Computed values

* monoclinic Li$_{4}$Mn$_{3}$GaO$_{8}$ (space group C2): PBE+U volume of the unit cell (32 atoms) 303.4 Å³, volume per atom 9.480 Å³
* V3MnIr6 (space group P21/m): r²SCAN volume of the unit cell 275.2 Å³, number of formula units Z 2
* cubic Ni$_{2}$B (space group Fm-3m): r²SCAN volume of the unit cell 111.7 Å³, number of atoms in the cell 12
* cubic NbRu$_{2}$In (space group Fm-3m): TM volume of the unit cell (Z = 4) 253.5 Å³
* tetragonal K$_{2}$TiBrCl$_{5}$ (space group I4mm): PBEsol volume of the unit cell (Z = 2) 478.9 Å³
* cubic Sr$_{6}$TaO$_{8}$ (space group Fm-3m): r²SCAN volume of the unit cell (60 atoms) 1061 Å³, volume per atom 17.68 Å³
* orthorhombic Y$_{4}$CS$_{2}$ (space group Cmmm): SevenNet-l3i5 (machine-learned potential) volume of the unit cell (Z = 2) 328.8 Å³, volume per atom 23.49 Å³
* trigonal TaMoN$_{2}$ (space group P-3m1): PET-OMat-S (machine-learned potential) volume of the unit cell 41.86 Å³, number of formula units Z 1